Formula & Space group & Method & Result \\
\hline
Ag2MgTe2 & P4_2/nmc & HSE06 with spin-orbit coupling where it matters, at 300 K & HSE06 density-of-states hole mass mdh 0.35 m_0; density of states effective mass for electrons mde with the HSE06 hybrid functional 0.13 m_0 \\
Ag3BiTe3 & R-3 & HSE06 with spin-orbit coupling where it matters, at 300 K & HSE06 density-of-states hole mass mdh 2.09 m_0 \\